Simulation summary

According to DFT (PBEsol), MgPb3S2SeTe [I4mm] has a unit cell volume of 866.7 Å³ and a number of formula units Z of 4.
According to AM05, rubidium hexaiodotellurate(IV) [Fm-3m] has a cell volume of 1651 Å³ and a number of atoms in the cell of 36.
At the PET-OMat-S (machine-learned potential) level, Mn3Ni [Pm-3m] shows a unit cell volume (4 atoms) of 45.16 Å³.
At the DFT (PBEsol) level, SnWO5 [Pm] shows a unit-cell volume (Z = 1) of 95.01 Å³.
At the r2SCAN meta-GGA level, SrW5Ge3 [P2_1/m] shows a unit cell volume of 1370 Å³ and a number of formula units Z of 8.
According to r2SCAN meta-GGA, Sc4PdAg3 [P4/mmm] has a unit cell volume (Z = 1) of 155.2 Å³.
At the r2SCAN+D3(BJ) level, TaTe4Cl [C2/c] shows a cell volume V (Z = 4) of 699.1 Å³.
According to DFT (PBEsol), LiIrS2 [P3m1] has a unit cell volume of 67.72 Å³ and a number of atoms in the cell of 4.
At the mBEEF level, HfAg5 [P4/mmm] shows a unit cell volume (6 atoms) of 107.5 Å³ and a volume per atom of 17.92 Å³.
At the DFT (PBEsol) level, In2AlAs3 [Imm2] shows a unit cell volume of 314.2 Å³ and a number of formula units Z of 2.
At the r2SCANh+SOC level, LiNbS2 [P-6m2] shows a cell volume of 64.79 Å³, a number of formula units Z of 1 and a volume per atom of 16.20 Å³.
At the SCAN level, VSiP [P4/nmm] shows a cell volume of 79.08 Å³, a number of atoms in the cell of 6 and a volume per atom of 13.18 Å³.